formula	symmetry	theory	result
antifluorite Mg2Sn	-	LDA	cell volume V 295.4 Å³; number of formula units Z 4
GaAlBi2	I-42d	GGA-PBEsol	conventional cell volume 510.2 Å³; number of formula units Z 4
VCu2	Immm, #71	HSE06	unit cell volume (6 atoms) 72.66 Å³
RuSb2S	P21/c	r²SCAN	unit cell volume (Z = 8) 732.2 Å³